Computed values

r2SCAN meta-GGA run on Nb9O21(PO4) (No. 5) finished: mean Bader effective charge QB of Nb = 2.91 e, mean Bader effective charge QB of P = 3.90 e, mean Bader effective charge QB of O = -1.20 e
r2SCAN+SOC run on Nb3Se5 (P1), neutral Nb vacancy (site 5 of 6), 48-atom cell, Nb-rich (remark: doubtful: it includes the strain energy of another functional's geometry) finished: E_form = 3.8 eV
r2SCAN meta-GGA run on DyPaO4 (No. 123) finished: mass density = 9.88 g cm⁻³, decomposition energy ΔEd (compound minus competing phases) = -166 meV/atom
r2SCAN with HSE06 band edges run on BaTa2O6 (No. 162), Ta vacancy defect (Vac_Ta), in the growth that favours it most finished: E_form at the VBM (q = +3) = 4.09 eV, E_form at the VBM (q = +2) = 4.34 eV, E_form at the VBM (q = 0) = 6.67 eV, E_form at the VBM (q = -1) = 8.63 eV, E_form at the VBM (q = -2) = 11.35 eV, E_form at the VBM (q = -4) = 17.04 eV